Computed values

Sn7Au2Ni4 (C2/m) by r²SCAN → B_0 104 GPa
Ru5Hf2SiB2 (P4/mbm) by HSE06 → theoretical E_gap 0.00 eV
Mn(NO3)2 (Pa-3) by r2SCAN+U → energy above hull (E_hull) 0.0 meV/atom, D_calc 2.64 g/cm3 [lab value: Mn(NO3)2 (orthorhombic): density = 2.2 g/cm³ (298 K)]
EuK6I8 (Fm-3m) by HSE06 → theoretical direct band gap 3.62 eV, theoretical energy gap including spin-orbit interaction 3.29 eV
Sr2NF (Fd-3m), Sr vacancy, in the growth that favours it most by r2SCAN with HSE06 band edges → ΔE_f(q = -2) with the Fermi energy at the VBM 5.72 eV
Sn2GaSr8 (C2/m) by r²SCAN → density of states at the Fermi level 0.38 per eV per atom
Rh2Ni2La3Si4 (Immm) by r²SCAN → plasma frequency 3.57 eV, √⟨v_F²⟩ 3.77 ×10⁵ m/s, ρλ 15.5 ×10⁻¹⁶ Ω m², lowest Drude plasma frequency 2.30 eV, largest principal plasma frequency 4.18 eV, ρ_0λ along the best axis 11.6 ×10⁻¹⁶ Ω m²
Y3O4Cl (Cmcm), at 300 K by r²SCAN → third- to second-order force ratio F_3/F_2 in percent at classical thermal displacements 14, four-phonon scattering as a percentage of all scattering of heat-carrying phonons 15, percentage contribution of tunneling to thermal conductivity 8